Calculations on n-type conduction in chalcopyrite CdSnP₂ (No. 122) with PBEsol on HSE06 bands yield a μ_drift (∥ a, 300 K) of 5300 cm² V⁻¹ s⁻¹ and a c-axis drift mobility (300 K) of 6100 cm² V⁻¹ s⁻¹.